First-principles data

With PET-OMat-S (machine-learned potential), we obtain for monoclinic Nb2WTiC4 (#8) a volume of the unit cell of 179.1 Å³, a number of formula units Z of 2 and a volume per atom of 11.20 Å³. Calculations on rock-salt aluminium arsenide (#225) with rSCAN yield a volume of the unit cell of 145.6 Å³, a number of atoms in the cell of 8 and a volume per atom of 18.20 Å³.